formula & space group & theory & result \\
\hline
Al$_3$B$_3$N$_5$P & Cm, #8 & PBEsol & cell volume V (Z = 2) 248.1 Å³ \\
AuSn$_2$ & R-3m, #166 & SOGGA & cell volume V (hexagonal axes, 9 atoms) 219.7 Å³ \\
gamma-VH2 & Fm-3m & PBEsol & cell volume V 72.26 Å³; number of formula units Z 4 \\
Ru$_2$Al$_3$ & I4/mmm, #139 & PBEsol & cell volume V (Z = 2) 134.5 Å³ \\
YCu & Pm-3m, #221 & vdW-DF-cx & cell volume V 40.78 Å³; number of formula units Z 1 \\
TaW$_7$ & Cmmm, #65 & PBEsol & cell volume V (Z = 2) 254.0 Å³ \\
Rh2PdGa & I4/mmm & PBEsol & cell volume V (8 atoms) 110.8 Å³ \\
HgZn$_4$SeTe$_4$ & Cm, #8 & PBEsol & cell volume V (20 atoms) 561.6 Å³ \\